Calculated properties

## AuIrS4 in #10
HSE06 results
calculated direct gap E_g^dir: 1.56 eV
calculated fundamental gap including spin–orbit effects: 1.17 eV
calculated direct band gap with SOC: 1.59 eV

## BeSnP2 in #122, neutral P vacancy defect, under phosphorus-rich conditions
r2SCAN results
defect formation energy: 2.12 eV